Simulation summary

amorphous AlLuO₃ gate dielectric on GaSb by r²SCAN (remark: a learned potential made the glass; this method failed its lab check) → density of the dielectric 6.543 g/cm^3, optical dielectric constant of the insulator 3.216